Simulation summary

r²SCAN gives Au7P10I in P-62m a closest P–P contact distance of 2.21 Å, a shortest Au–P distance of 2.32 Å and a shortest Au–I distance of 3.06 Å.
r²SCAN gives Ce2ScB6C3 in P6/mmm an E_form of -0.7 eV/atom.